First-principles data

With PBE0, we obtain for ordered Sn0.125Si0.875 [P-4m2] ((001) in-plane biaxial strain of -1.2%) a calculated band gap E_g of 1.52 eV.
With hybrid DFT (HSE06), we obtain for K2CeThSe4 [P2/m] a calculated band gap E_g of 0.00 eV.
Calculations on HfTaNb2 [Fm-3m] with DFT (r2SCAN) yield a calculated band gap E_g of 0.00 eV.
With DFT (r2SCAN), we obtain for Ti4Fe3Co [Pmmm] a calculated band gap E_g of 0.00 eV.
Calculations on antimony sulfoiodide [P3m1] with HSE06+D3 yield a calculated band gap E_g of 2.11 eV. As measured, SbSI (phase not stated) has an optical gap of 1.88 eV (single crystal, light polarized parallel to spontaneous polarization, optical absorption).
Calculations on LiEu2(CN2)I3 [Fd-3m] with hybrid DFT (HSE06) yield a calculated band gap E_g of 3.26 eV.
Calculations on GaV3O8 [Cm] with hybrid DFT (HSE06) yield a calculated band gap E_g of 2.19 eV.
Calculations on CaPt4Ag [F-43m] with N12-SX yield a calculated band gap E_g of 0.00 eV.